BLYP predicts that Mg2Zn4S3Se3 [P3m1, no. 156] has a unit-cell volume of 291.6 Å³ and a number of formula units Z of 1.